Computed values

With DFT (r2SCAN), we obtain for hexagonal Ti2RhPtAl2 intermetallic (P-6m2) a total spin moment (SOC included) of 0.27 μB per formula unit.